Computed values

Within r2SCAN+rVV10 shifted to the HSE06 gap, MnScInTe3 (P21/m, monoclinic) is found to have a refractive index at 589 nm (at 24° from a) of 3.94, a refractive index at 589 nm (at 41° from c) of 4.41 and a refractive index at 589 nm (along b) of 4.53.

CsCl-type TiBe was studied in HSE06+SOC, where its undoped Seebeck coefficient (300 K) equals 25 μV/K, its undoped Seebeck coefficient (600 K) equals 38 μV/K and its undoped Seebeck coefficient (900 K) equals 31 μV/K.